HfSe (I4₁md, No. 109) was studied in optB86b-vdW, where its conventional cell volume equals 154.0 Å³, its number of formula units Z equals 4 and its volume per atom equals 19.25 Å³. Ru₂ScZr (P4/mmm, No. 123) was studied in hybrid DFT (HSE06), where its cell volume equals 66.69 Å³ and its number of atoms in the cell equals 4. Within MACE-MPA-0 (machine-learned potential), Pt3Ge4 (C2/m) is found to have a cell volume V of 251.5 Å³ and a number of atoms in the cell of 14. Within r²SCAN+rVV10, Ir2VO7 (Immm) is found to have a cell volume of 456.0 Å³, a number of atoms in the cell of 40 and a volume per atom of 11.40 Å³. Ag₈CuNi (Cmmm, No. 65) was studied in DFT-PBEsol, where its unit cell volume (Z = 2) equals 309.4 Å³ and its volume per atom equals 15.47 Å³. Within r²SCAN+U, rubidium ferrite (RbFeO₂) (Pbca, No. 61) is found to have a cell volume of 1078 Å³ and a number of atoms in the cell of 64. Within r²SCAN+D3(BJ), HfTiSe4 (C2/m) is found to have a cell volume V of 282.2 Å³ and a number of formula units Z of 2. Within vdW-DF2, MoNb₂Ru (P4/mmm, No. 123) is found to have a unit cell volume of 69.60 Å³, a number of atoms in the cell of 4 and a volume per atom of 17.40 Å³. AlBP2 (Amm2) was studied in DFT (LDA), where its volume of the conventional unit cell equals 443.3 Å³, its number of atoms in the cell equals 24 and its volume per atom equals 18.47 Å³. Within r²SCAN+rVV10, AlAs₈In₇ (F4̄3m, No. 216) is found to have a volume of the unit cell of 1752 Å³ and a number of formula units Z of 4. Within rSCAN, CsLaS₂ (R3m, No. 160) is found to have a unit cell volume (hexagonal axes) of 394.0 Å³ and a number of formula units Z of 3. Within SOGGA, BaCo₂Ge₂ (I4/mmm, No. 139) is found to have a unit cell volume (Z = 2) of 185.0 Å³.